crystal & symmetry & theory & result \\
\hline
C7H3Cl2NO & P-1 & r²SCAN+rVV10 & density-of-states mass of conduction electrons 3.8 mₑ; conduction band effective density of states Nc at room temperature 1.9e+20 cm⁻³; energy offset of the second conduction band from the first 0.03 eV; hole effective mass 8.5 mₑ; effective hole mass for density of states calculations 7.9 mₑ; effective density of states in the valence band at room temperature 5.6e+20 cm⁻³ \\
ordered CdTe0.5Se0.5 & R3m & r²SCAN+rVV10 & density-of-states mass of conduction electrons 0.093 mₑ; conduction band effective density of states Nc at room temperature 7.1e+17 cm⁻³; energy offset of the second conduction band from the first 1.85 eV; hole effective mass 0.56 mₑ; effective hole mass for density of states calculations 1.3 mₑ; effective density of states in the valence band at room temperature 3.7e+19 cm⁻³ \\
Co4(C2O4)(PO4)2·2H2O & P21/c & r²SCAN+U+rVV10 & density-of-states mass of conduction electrons 9.7 mₑ; conduction band effective density of states Nc at room temperature 7.6e+20 cm⁻³; energy difference from the first conduction band to the next with the same spin 0.00 eV; hole effective mass 11 mₑ; effective hole mass for density of states calculations 9.7 mₑ; effective density of states in the valence band at room temperature 7.6e+20 cm⁻³ \\
CuLaSrTeS2 & Cmcm & r²SCAN+rVV10 & density-of-states mass of conduction electrons 1.0 mₑ; conduction band effective density of states Nc at room temperature 2.7e+19 cm⁻³; energy offset of the second conduction band from the first 0.29 eV; hole effective mass 0.69 mₑ; effective hole mass for density of states calculations 1.9 mₑ; effective density of states in the valence band at room temperature 6.8e+19 cm⁻³ \\
AuKAsS3 & C2/m & r²SCAN+rVV10 & density-of-states mass of conduction electrons 0.76 mₑ; conduction band effective density of states Nc at room temperature 1.7e+19 cm⁻³; energy offset of the second conduction band from the first 0.81 eV; hole effective mass 0.83 mₑ; effective hole mass for density of states calculations 1.1 mₑ; effective density of states in the valence band at room temperature 2.8e+19 cm⁻³ \\
TmNd2Na3Te6 & C2/m & r²SCAN+rVV10 & density-of-states mass of conduction electrons 1.2 mₑ; conduction band effective density of states Nc at room temperature 3.4e+19 cm⁻³; energy offset of the second conduction band from the first 0.25 eV; hole effective mass 0.57 mₑ; effective hole mass for density of states calculations 1.1 mₑ; effective density of states in the valence band at room temperature 2.7e+19 cm⁻³ \\
OsK3Br2F6 & C2/m & DFT (r2SCAN) & density-of-states mass of conduction electrons 29 mₑ; conduction band effective density of states Nc at room temperature 3.9e+21 cm⁻³; energy difference from the first conduction band to the next with the same spin 0.03 eV; hole effective mass 4.6 mₑ; effective hole mass for density of states calculations 5.6 mₑ; effective density of states in the valence band at room temperature 3.4e+20 cm⁻³ \\
C12H9BrO & Cc & r²SCAN+rVV10 & density-of-states mass of conduction electrons 2.0 mₑ; conduction band effective density of states Nc at room temperature 7.2e+19 cm⁻³; energy offset of the second conduction band from the first 0.39 eV; hole effective mass 8.7 mₑ; effective hole mass for density of states calculations 13 mₑ; effective density of states in the valence band at room temperature 1.1e+21 cm⁻³ \\